DFT results

| formula | symmetry | system | functional | result | observed |
|---|---|---|---|---|---|
| ZnCuPtBa | R3m | - | r²SCAN | convex hull distance ΔE$_{hull}$ 33 meV/atom; E$_{coh}$ per atom 3.79 eV/atom; density of states at the Fermi energy 0.40 per eV per atom; bare Sommerfeld coefficient 3.80 mJ/(mol K²); crystallographic density D$_x$ 8.31 g/cc; spin-orbit-corrected formation energy per atom -0.501 eV/atom | - |
| YInP2O8 | I-4m2 | - | GGA-PBEsol | ⟨ε$_∞$⟩ 3.447; average linear CTE at 300 K 5.640 10⁻⁶/K; in-plane (⊥ c) coefficient of linear thermal expansion at 300 K 5.956 10⁻⁶/K; c-axis coefficient of thermal expansion (CTE) at 300 K 5.009 10⁻⁶/K; Grüneisen parameter at 300 K 0.956; Cp (300 K) 203.4 J/(mol K) | - |
| LaNiSn3 | Pmn21 | - | r²SCAN | convex hull distance ΔE$_{hull}$ 40 meV/atom; E$_{coh}$ per atom 4.22 eV/atom; density of states at the Fermi energy 0.29 per eV per atom; bare Sommerfeld coefficient 3.45 mJ/(mol K²); crystallographic density D$_x$ 7.58 g/cc; spin-orbit-corrected formation energy per atom -0.546 eV/atom | - |
| Ni$_2$Pd$_2$TiHf$_2$Sb$_4$ | Pm | at 8 GPa | PBEsol+DMFT | γ 7.63 mJ/(mol K²) | - |
| RhPt$_2$ZnO$_6$ | Cmmm | - | r²SCAN | convex hull distance ΔE$_{hull}$ 69 meV/atom; E$_{coh}$ per atom 4.39 eV/atom; density of states at the Fermi energy 0.34 per eV per atom; bare Sommerfeld coefficient 8.0 mJ/(mol K²); crystallographic density D$_x$ 9.79 g/cc; spin-orbit-corrected formation energy per atom -0.876 eV/atom | - |
| orthorhombic samarium nickel silicide Sm3NiSi2 | Pnma, orthorhombic | - | r²SCAN | density of states at the Fermi energy 0.40 per eV per atom; bare Sommerfeld coefficient 5.70 mJ/(mol K²); crystallographic density D$_x$ 6.76 g/cc; non-4f contribution to the total magnetic moment 0.95 μB per formula unit | - |
| MgTa4Rh5 | P4/mmm | - | r²SCAN | convex hull distance ΔE$_{hull}$ 52 meV/atom; E$_{coh}$ per atom 6.59 eV/atom; density of states at the Fermi energy 0.78 per eV per atom; bare Sommerfeld coefficient 18.4 mJ/(mol K²); crystallographic density D$_x$ 13.52 g/cc; spin-orbit-corrected formation energy per atom -0.516 eV/atom | - |
| Ga$_2$Co | Cmcm | - | r²SCAN | convex hull distance ΔE$_{hull}$ 68 meV/atom; E$_{coh}$ per atom 3.60 eV/atom; density of states at the Fermi energy 0.27 per eV per atom; bare Sommerfeld coefficient 1.92 mJ/(mol K²); crystallographic density D$_x$ 8.12 g/cc | - |
| GaMo$_6$Ge | Pm$\bar{3}$ | - | PET-OMAD-S (machine-learned potential) | average linear CTE at 300 K 6.342 10⁻⁶/K; Grüneisen parameter at 300 K 1.702; Cp (300 K) 186.40 J/(mol K); entropy (298.15 K) 225.44 J/(mol K) | - |
| AlCuNiHf | P$\bar{6}$m2 | - | r²SCAN | convex hull distance ΔE$_{hull}$ 18 meV/atom; E$_{coh}$ per atom 5.13 eV/atom; density of states at the Fermi energy 0.60 per eV per atom; bare Sommerfeld coefficient 5.64 mJ/(mol K²); crystallographic density D$_x$ 9.33 g/cc; spin-orbit-corrected formation energy per atom -0.507 eV/atom | - |
| VSnInF$_6$ | P1 | - | r2SCAN+U+rVV10 | constant-volume heat capacity (Cv, 50 K) 63.9 J/(mol K); constant-volume heat capacity (Cv, 100 K) 117.0 J/(mol K); constant-volume heat capacity (Cv, 200 K) 173.7 J/(mol K); constant-volume heat capacity (Cv, 298 K) 197.1 J/(mol K); constant-volume heat capacity (Cv, 600 K) 216.9 J/(mol K); constant-volume heat capacity (Cv, 1000 K) 221.4 J/(mol K) | - |
| Zr4NbFe5 | P4/mmm | - | r²SCAN | convex hull distance ΔE$_{hull}$ 138 meV/atom; E$_{coh}$ per atom 5.26 eV/atom; density of states at the Fermi energy 0.52 per eV per atom; bare Sommerfeld coefficient 12.4 mJ/(mol K²); crystallographic density D$_x$ 7.74 g/cc | - |
| Al$_2$MgLa$_3$ | P$\bar{3}$m1 | - | r²SCAN | convex hull distance ΔE$_{hull}$ 43 meV/atom; E$_{coh}$ per atom 3.76 eV/atom; density of states at the Fermi energy 0.59 per eV per atom; bare Sommerfeld coefficient 8.34 mJ/(mol K²); crystallographic density D$_x$ 4.75 g/cc | - |
| RuCu | - | (11-20) film, about 8 Å thick | PBEsol+DMFT | γ 8.158 mJ/(mol K²) | - |
| bismuth oxide (Bi2O3) | Fd$\bar{3}$m | - | r2SCAN+rVV10, quasi-harmonic to first order, at constant pressure, with the electrons' part, if any | C$_P$ (r²SCAN, T = 300 K) 106.0 J/(mol K) | Bi2O3 (P21/c): heat capacity = 110 J/(mol K) (293 to 373 K, mean over 20-100 C) |
| SnGaCo | F$\bar{4}$3m | - | GGA-PBEsol | softest optical mode frequency at q = 0 (negative if unstable) 159.5 cm⁻¹; average linear CTE at 300 K 13.03 10⁻⁶/K; Grüneisen parameter at 300 K 1.962; Cp (300 K) 74.40 J/(mol K); entropy (298.15 K) 108.27 J/(mol K) | - |